compound  symmetry  functional  remark  result
FrCuF₃  C2  DFT-r2SCAN  -  magnetic moment 0.00 μB/formula unit
BF₃  P6₃/m  r2SCAN+D4  -  magnetic moment 0.00 μB per formula unit
rock-salt NdSb  -  DFT-r2SCAN  4f moments left out  magnetic moment 0.00 μB per formula unit
MgMnCo₄Au₂N₂  I4/mmm  AM05  another spin order may be lower  total magnetic moment 7.39 μB per formula unit
Rb₂AgScCl₆  Fm3̄m  r2SCAN+rVV10  -  net magnetic moment 0.00 μB/formula unit
Ru₂Nb₃O₁₀  Pna2₁  DFT-r2SCAN  the magnetic order is undecided  net magnetisation per formula unit 1.00 Bohr magnetons
CoIr₇  Fm3̄m  DFT-HSE06  -  magnetic moment per formula unit 2.77 μB
zinc-blende CdTe  F4̄3m  r2SCAN+rVV10  -  net magnetic moment 0.00 μB/formula unit
TiCo₃  I4/mmm  DFT (LDA)  -  total spin moment 0.00 μB/formula unit
HgTa₂S₆  C2/m  DFT-r2SCAN  -  total spin moment per formula unit 0.00 μB
LaAgOSe  Cmme  DFT-r2SCAN  -  magnetic moment 0.00 μB per formula unit
ZrMo₂O₅  P1  DFT-r2SCAN  the magnetic order is undecided  total spin moment per formula unit 0.00 μB
La₄NiIn  P2₁/m  DFT-r2SCAN  -  magnetic moment 0.76 μB per formula unit
epsilon-Co₃N  -  rMGGAC  other calculations of this phase find no net moment  total magnetic moment 3.87 μB/formula unit
Ir₂BeAl  Fm3̄m  DFT-r2SCAN  -  net moment 0.00 μB/formula unit
MnSbO2F2  C2/c  DFT-r2SCAN  another spin order may be lower  magnetic moment 4.00 μB/formula unit